DFT results

CaMg7Ag5 [Imm2] by r2SCAN → volume of the conventional unit cell 534.6 Å³, number of formula units Z 2
Zn₄CoIr₇ [C2] by PBEsol → volume of the conventional unit cell 324.8 Å³, number of atoms in the cell 24
TaFe [Pm-3m] by LDA → volume of the conventional unit cell (2 atoms) 26.95 Å³
Sc₆CP₂ [P2₁/c] by r2SCAN → volume of the conventional unit cell 335.9 Å³, number of formula units Z 2
Ni₁₂CuSn₃ [P4/mmm] by r2SCAN → volume of the conventional unit cell (16 atoms) 193.8 Å³, volume per atom 12.11 Å³
wurtzite InP [P63mc] by PET-OMAD-S (machine-learned potential) → volume of the conventional unit cell (Z = 2) 101.7 Å³
InGaAl₈P₁₀ [Cm] by PBE → volume of the conventional unit cell 854.2 Å³, number of formula units Z 2, volume per atom 21.35 Å³
ZnB₄Sn [Pmmm] by optB88-vdW → volume of the conventional unit cell (6 atoms) 65.91 Å³
RbNd₂CuS₄ [Cmcm] by r2SCAN → volume of the conventional unit cell 809.9 Å³, number of formula units Z 4, volume per atom 25.31 Å³
PbSiGe₂ [P3m1] by PBEsol → volume of the conventional unit cell 103.3 Å³, number of formula units Z 1, volume per atom 25.83 Å³
CuBS₂ [P4̄m2] by r²SCAN+rVV10 → volume of the conventional unit cell 55.92 Å³, number of formula units Z 1
K₃Pu(BO₃)₂ [C2/m] by r2SCAN → volume of the conventional unit cell (24 atoms) 367.4 Å³, volume per atom 15.31 Å³
C14H12CdN8S2 [C2/c] by r²SCAN+rVV10 → volume of the conventional unit cell (148 atoms) 1649 Å³
CeNi₂Al₃ [P6/mmm] by r2SCAN → volume of the conventional unit cell 96.42 Å³, number of atoms in the cell 6
Pt2Hg3Sn [R3m] by optB88-vdW → volume of the conventional unit cell (hexagonal axes) 422.2 Å³, number of atoms in the cell 18, volume per atom 23.46 Å³
MgHg₂ZnSe₄ [R3m] by WC → volume of the conventional unit cell (hexagonal axes) 634.3 Å³, number of formula units Z 3